Calculated properties

Calculations on orthorhombic LiNiPa2S5 (Cmc2_1) with r²SCAN yield a magnitude of C_Q(Ni) of 5.42 MHz and a highest-frequency Ni NQR line of 2.88 MHz.